NbRu2P12 (C2/c) / r2SCAN / Fermi-level DOS projected onto Nb 4d orbitals (per eV per Nb atom) 0.40 / Fermi-level DOS projected onto Ru 4d orbitals (per eV per Ru atom) 0.49 / Fermi-level DOS projected onto P 3p orbitals (per eV per P atom) 0.12
Ba5PdAg2O (Cmc21) / r2SCAN / Fermi-level DOS projected onto Ba 5d orbitals (per eV per Ba atom) 0.55 / Fermi-level DOS projected onto Pd 4d orbitals (per eV per Pd atom) 0.038 / Fermi-level DOS projected onto Ag 4d orbitals (per eV per Ag atom) 0.013 / Fermi-level DOS projected onto O 2p orbitals (per eV per O atom) 0.048
La2PdAu3Si4 (P-4m2) / r2SCAN / Fermi-level DOS projected onto La 5d orbitals (per eV per La atom) 0.54 / Fermi-level DOS projected onto La 4f orbitals (per eV per La atom) 0.11 / Fermi-level DOS projected onto Pd 4d orbitals (per eV per Pd atom) 0.29 / Fermi-level DOS projected onto Au 5d orbitals (per eV per Au atom) 0.12 / Fermi-level DOS projected onto Si 3p orbitals (per eV per Si atom) 0.36
La4InTe2Se (P2/m) / r2SCAN+rVV10 / Fermi-level DOS projected onto Se 4p orbitals (per eV per Se atom) 0.045
Ca6ZnGa (I4/mmm) / r2SCAN / Fermi-level DOS projected onto Ca 3d orbitals (per eV per Ca atom) 0.52 / Fermi-level DOS projected onto Zn 3d orbitals (per eV per Zn atom) 0.007 / Fermi-level DOS projected onto Ga 4s orbitals (per eV per Ga atom) 0.030 / Fermi-level DOS projected onto Ga 4p orbitals (per eV per Ga atom) 0.58
Ti6P2N (C2/m) / r2SCAN / Fermi-level DOS projected onto Ti 3d orbitals (per eV per Ti atom) 0.95 / Fermi-level DOS projected onto P 3p orbitals (per eV per P atom) 0.045 / Fermi-level DOS projected onto N 2p orbitals (per eV per N atom) 0.052
AuGeBi (C2) / r2SCAN+rVV10 / Fermi-level DOS projected onto Au 5d orbitals (per eV per Au atom) 0.039 / Fermi-level DOS projected onto Ge 4s orbitals (per eV per Ge atom) 0.035 / Fermi-level DOS projected onto Ge 4p orbitals (per eV per Ge atom) 0.13 / Fermi-level DOS projected onto Bi 6s orbitals (per eV per Bi atom) 0.014 / Fermi-level DOS projected onto Bi 6p orbitals (per eV per Bi atom) 0.15
SrPdPtBi2 (P21/m) / r2SCAN+rVV10 / Fermi-level DOS projected onto Sr 4d orbitals (per eV per Sr atom) 0.33 / Fermi-level DOS projected onto Pd 4d orbitals (per eV per Pd atom) 0.32 / Fermi-level DOS projected onto Pt 5d orbitals (per eV per Pt atom) 0.27 / Fermi-level DOS projected onto Bi 6s orbitals (per eV per Bi atom) 0.048 / Fermi-level DOS projected onto Bi 6p orbitals (per eV per Bi atom) 0.48
Sr4Mg3Pd2 (C2/m) / r2SCAN / Fermi-level DOS projected onto Sr 4d orbitals (per eV per Sr atom) 0.84 / Fermi-level DOS projected onto Pd 4d orbitals (per eV per Pd atom) 0.11
Cu7Mn11O24 (P1) / r2SCAN+U / Fermi-level DOS projected onto Cu 3d orbitals (per eV per Cu atom) 0.15 / Fermi-level DOS projected onto Mn 3d orbitals (per eV per Mn atom) 0.038 / Fermi-level DOS projected onto O 2p orbitals (per eV per O atom) 0.039
Zr4CTe5 (C2/m) / r2SCAN+rVV10 / Fermi-level DOS projected onto Zr 4d orbitals (per eV per Zr atom) 0.76 / Fermi-level DOS projected onto C 2p orbitals (per eV per C atom) 0.056 / Fermi-level DOS projected onto Te 5s orbitals (per eV per Te atom) 0.006 / Fermi-level DOS projected onto Te 5p orbitals (per eV per Te atom) 0.40
Ti4ZnInC2 (P-6m2) / r2SCAN / Fermi-level DOS projected onto Ti 3d orbitals (per eV per Ti atom) 0.76 / Fermi-level DOS projected onto Zn 3d orbitals (per eV per Zn atom) 0.016 / Fermi-level DOS projected onto In 5s orbitals (per eV per In atom) 0.031 / Fermi-level DOS projected onto In 5p orbitals (per eV per In atom) 0.15 / Fermi-level DOS projected onto C 2p orbitals (per eV per C atom) 0.060
BaCa2Au2 (Cmc21) / r2SCAN / Fermi-level DOS projected onto Ba 5d orbitals (per eV per Ba atom) 0.90 / Fermi-level DOS projected onto Ca 3d orbitals (per eV per Ca atom) 0.46 / Fermi-level DOS projected onto Au 5d orbitals (per eV per Au atom) 0.031
Ni3AgZn4 (R-3m) / r2SCAN / Fermi-level DOS projected onto Ni 3d orbitals (per eV per Ni atom) 0.67 / Fermi-level DOS projected onto Ag 4d orbitals (per eV per Ag atom) 0.071 / Fermi-level DOS projected onto Zn 3d orbitals (per eV per Zn atom) 0.010
Th2Ga2Te (R-3m) / r2SCAN+rVV10 / Fermi-level DOS projected onto Th 6d orbitals (per eV per Th atom) 0.51 / Fermi-level DOS projected onto Th 5f orbitals (per eV per Th atom) 0.35 / Fermi-level DOS projected onto Ga 4s orbitals (per eV per Ga atom) 0.035 / Fermi-level DOS projected onto Ga 4p orbitals (per eV per Ga atom) 0.10 / Fermi-level DOS projected onto Te 5s orbitals (per eV per Te atom) 0.013 / Fermi-level DOS projected onto Te 5p orbitals (per eV per Te atom) 0.058
CrB-type calcium monosilicide (Cmcm) / r2SCAN / Fermi-level DOS projected onto Ca 3d orbitals (per eV per Ca atom) 0.42 / Fermi-level DOS projected onto Si 3p orbitals (per eV per Si atom) 0.19